1. Ir2RhMgSc4 (#166): r2SCAN meta-GGA (remark: metallic, and in good metals electrons carry most of the heat) ratio of bulk modulus to shear modulus 2.21, v_l 5.07 km s⁻¹, transverse sound velocity 2.69 km s⁻¹, average sound velocity 3.01 km s⁻¹, Debye temperature T_D 346 K, κ_ph,min 0.86 W/(m K)
2. Pb3NiZr5 (#193): r2SCAN meta-GGA (remark: metallic, and in good metals electrons carry most of the heat) ratio of bulk modulus to shear modulus 1.79, v_l 4.43 km s⁻¹, transverse sound velocity 2.51 km s⁻¹, average sound velocity 2.79 km s⁻¹, Debye temperature T_D 298 K, κ_ph,min 0.67 W/(m K)
3. W2CuLi2O8 (#2): r2SCAN meta-GGA ratio of bulk modulus to shear modulus 1.70, v_l 4.86 km s⁻¹, transverse sound velocity 2.79 km s⁻¹, average sound velocity 3.10 km s⁻¹, Debye temperature T_D 419 K, κ_ph,min 1.2 W/(m K)
4. Ga2Au2Pt3 (#166): r2SCAN meta-GGA (remark: metallic, and in good metals electrons carry most of the heat) ratio of bulk modulus to shear modulus 6.48, v_l 3.50 km s⁻¹, transverse sound velocity 1.25 km s⁻¹, average sound velocity 1.42 km s⁻¹, Debye temperature T_D 166 K, κ_ph,min 0.51 W/(m K)
5. AlIrRhFe (#216): r2SCAN meta-GGA (remark: metallic, and in good metals electrons carry most of the heat) ratio of bulk modulus to shear modulus 2.66, v_l 5.43 km s⁻¹, transverse sound velocity 2.72 km s⁻¹, average sound velocity 3.05 km s⁻¹, Debye temperature T_D 382 K, κ_ph,min 1.1 W/(m K)
6. Mg2B25 (#118): r2SCAN meta-GGA (remark: metallic, and in good metals electrons carry most of the heat) ratio of bulk modulus to shear modulus 1.04, v_l 13.5 km s⁻¹, transverse sound velocity 8.77 km s⁻¹, average sound velocity 9.62 km s⁻¹, Debye temperature T_D 1452 K, κ_ph,min 4.4 W/(m K)
7. MnW3Ta4 (#123): r2SCAN meta-GGA (remark: metallic, and in good metals electrons carry most of the heat) ratio of bulk modulus to shear modulus 2.80, v_l 4.70 km s⁻¹, transverse sound velocity 2.31 km s⁻¹, average sound velocity 2.60 km s⁻¹, Debye temperature T_D 305 K, κ_ph,min 0.81 W/(m K)
8. Ir2CrTi3 (#65): r2SCAN meta-GGA (remark: metallic, and in good metals electrons carry most of the heat) ratio of bulk modulus to shear modulus 2.02, v_l 5.81 km s⁻¹, transverse sound velocity 3.17 km s⁻¹, average sound velocity 3.53 km s⁻¹, Debye temperature T_D 433 K, κ_ph,min 1.1 W/(m K)
9. Pt2Hf2Mg (#127): r2SCAN meta-GGA (remark: metallic, and in good metals electrons carry most of the heat) ratio of bulk modulus to shear modulus 3.06, v_l 4.03 km s⁻¹, transverse sound velocity 1.92 km s⁻¹, average sound velocity 2.16 km s⁻¹, Debye temperature T_D 241 K, κ_ph,min 0.61 W/(m K)
10. Na4KGeAs3 (#62): r2SCAN+rVV10 ratio of bulk modulus to shear modulus 2.13, v_l 3.81 km s⁻¹, transverse sound velocity 2.05 km s⁻¹, average sound velocity 2.29 km s⁻¹, Debye temperature T_D 230 K, κ_ph,min 0.50 W/(m K)
11. AgScS2O8 (#12): r2SCAN meta-GGA ratio of bulk modulus to shear modulus 1.84, v_l 4.31 km s⁻¹, transverse sound velocity 2.42 km s⁻¹, average sound velocity 2.69 km s⁻¹, Debye temperature T_D 335 K, κ_ph,min 0.89 W/(m K)
12. ZnGeO3 (#38): r2SCAN meta-GGA ratio of bulk modulus to shear modulus 2.59, v_l 5.95 km s⁻¹, transverse sound velocity 3.01 km s⁻¹, average sound velocity 3.37 km s⁻¹, Debye temperature T_D 415 K, κ_ph,min 1.1 W/(m K)
13. In5PtY3 (#189): r2SCAN meta-GGA (remark: metallic, and in good metals electrons carry most of the heat) ratio of bulk modulus to shear modulus 1.60, v_l 4.25 km s⁻¹, transverse sound velocity 2.48 km s⁻¹, average sound velocity 2.75 km s⁻¹, Debye temperature T_D 284 K, κ_ph,min 0.61 W/(m K)
14. GaAuY2 (#38): r2SCAN meta-GGA (remark: metallic, and in good metals electrons carry most of the heat) ratio of bulk modulus to shear modulus 2.06, v_l 4.14 km s⁻¹, transverse sound velocity 2.25 km s⁻¹, average sound velocity 2.51 km s⁻¹, Debye temperature T_D 259 K, κ_ph,min 0.58 W/(m K)
15. Al3PdRh2Hf3 (#189): r2SCAN meta-GGA (remark: metallic, and in good metals electrons carry most of the heat) ratio of bulk modulus to shear modulus 3.17, v_l 4.78 km s⁻¹, transverse sound velocity 2.25 km s⁻¹, average sound velocity 2.53 km s⁻¹, Debye temperature T_D 294 K, κ_ph,min 0.78 W/(m K)
16. VMgBaF6 (#163): r2SCAN+U ratio of bulk modulus to shear modulus 2.98, v_l 4.98 km s⁻¹, transverse sound velocity 2.40 km s⁻¹, average sound velocity 2.70 km s⁻¹, Debye temperature T_D 321 K, κ_ph,min 0.87 W/(m K)
17. AgTe2 (Pnnm): r2SCAN+rVV10 (remark: metallic, and in good metals electrons carry most of the heat) ratio of bulk modulus to shear modulus 3.38, v_l 3.17 km s⁻¹, transverse sound velocity 1.46 km s⁻¹, average sound velocity 1.64 km s⁻¹, Debye temperature T_D 160 K, κ_ph,min 0.36 W/(m K)
18. Al3Cu2PdY3 (#189): r2SCAN meta-GGA (remark: metallic, and in good metals electrons carry most of the heat) ratio of bulk modulus to shear modulus 3.10, v_l 4.84 km s⁻¹, transverse sound velocity 2.30 km s⁻¹, average sound velocity 2.58 km s⁻¹, Debye temperature T_D 286 K, κ_ph,min 0.73 W/(m K)
19. CoC6N6H3 (#162): r2SCAN meta-GGA ratio of bulk modulus to shear modulus 2.05, v_l 7.03 km s⁻¹, transverse sound velocity 3.82 km s⁻¹, average sound velocity 4.26 km s⁻¹, Debye temperature T_D 548 K, κ_ph,min 1.5 W/(m K)
20. pyrochlore-type In2Pd2O7: r2SCAN meta-GGA ratio of bulk modulus to shear modulus 2.03, v_l 6.87 km s⁻¹, transverse sound velocity 3.75 km s⁻¹, average sound velocity 4.18 km s⁻¹, Debye temperature T_D 556 K, κ_ph,min 1.6 W/(m K)
21. FePrSi2 (#63): r2SCAN meta-GGA (remark: metallic, and in good metals electrons carry most of the heat) ratio of bulk modulus to shear modulus 1.45, v_l 5.81 km s⁻¹, transverse sound velocity 3.48 km s⁻¹, average sound velocity 3.85 km s⁻¹, Debye temperature T_D 437 K, κ_ph,min 1.0 W/(m K)
22. HfLa2O5 (#62): r2SCAN meta-GGA ratio of bulk modulus to shear modulus 2.33, v_l 5.68 km s⁻¹, transverse sound velocity 2.97 km s⁻¹, average sound velocity 3.32 km s⁻¹, Debye temperature T_D 396 K, κ_ph,min 1.0 W/(m K)
23. CoAu5 (P4/mmm): r2SCAN meta-GGA (remark: metallic, and in good metals electrons carry most of the heat) ratio of bulk modulus to shear modulus 6.40, v_l 3.25 km s⁻¹, transverse sound velocity 1.17 km s⁻¹, average sound velocity 1.33 km s⁻¹, Debye temperature T_D 155 K, κ_ph,min 0.48 W/(m K)
24. Zn2Eu2As3 (#12): r2SCAN meta-GGA (remark: metallic, and in good metals electrons carry most of the heat) ratio of bulk modulus to shear modulus 1.59, v_l 3.96 km s⁻¹, transverse sound velocity 2.32 km s⁻¹, average sound velocity 2.57 km s⁻¹, Debye temperature T_D 270 K, κ_ph,min 0.60 W/(m K)